Calculated properties

Compound & Symmetry & Method & Result \\
\hline
C$_{4}$H$_{4}$N$_{4}$O$_{2}$Zn & #14 & r²SCAN+rVV10 & C$_{44}$ 6.6 GPa; C$_{55}$ 17.1 GPa; C$_{66}$ 11.1 GPa; C$_{15}$ 5.6 GPa; C$_{25}$ -2.8 GPa; C$_{35}$ 3.2 GPa \\
PtTeSe on Mo0.75W0.25Te2 & - & r²SCAN+rVV10 & interlayer adhesion energy 16.76 meV Å⁻²; interlayer separation 3.573 Å; interfacial dipole shift 0.328 eV \\